Computed values

tantalum niobium carbide (Ta2NbC3) (Immm) | r2SCAN | spectral extent of optical hyperbolicity 0.00 eV | interband ε2 averaged over 800–2500 nm 23